r2SCAN run on Sr2CoZnN in P4/mmm finished: net magnetic moment = 0.0 μB/atom
r2SCAN+DMFT at 600 K with a fixed double counting run on Bi6Zn2Ru8O27 in C2, double counting: fixed, bands: r2scan, kelvin: 600 finished: magnetic ions' share of the states at the poorer edge of the gap by DMFT, taken as 0 if there is no gap or a wide band sets it = 0.00 %
r2SCAN+rVV10 run on 1T-PtS2 finished: highest mode slope = 2.7 cm-1/GPa, highest mode Gruneisen parameter = 0.18, least Gruneisen parameter of modes from 50 cm-1 = -0.01, bulk modulus = 24 GPa
r2SCAN run on ScTi2Ni4Ge4 in Immm finished: mean interband ε2 from 800 to 2500 nm = 27
r2SCAN run on CaSc5In6 in Immm finished: mean Bader basin volume (Ca) = 14.0 Å³, mean Bader basin volume (Sc) = 13.7 Å³, mean Bader basin volume (In) = 32.5 Å³
r2SCAN run on Sr6HfSe8 in Fm-3m finished: density = 4.68 g/cm³, energy above competing phases = 14 meV/atom, cohesive energy = 4.69 eV/atom
r2SCAN run on Cu3TeS in Im-3 finished: formation energy = 0.1 eV/atom
r2SCAN run on Ni2HfGe in Cmcm finished: elastic constant (C44) = 80.0 GPa, elastic constant (C55) = 103 GPa, elastic constant (C66) = 78.6 GPa